## Ni3RuSi8 in P4/mmm
MACE-MPA-0 (machine-learned potential) results
conventional cell volume (Z = 1): 166.4 Å³

## Al2Ga2Mn3 in C2/m
r2SCAN results
conventional cell volume (14 atoms): 197.8 Å³
volume per atom: 14.13 Å³

## Al2IrO6 in P42/mnm
r2SCAN results
conventional cell volume (Z = 2): 170.3 Å³

## ZrNiGe2 in Cmcm
r2SCAN results
conventional cell volume: 255.5 Å³
number of formula units Z: 4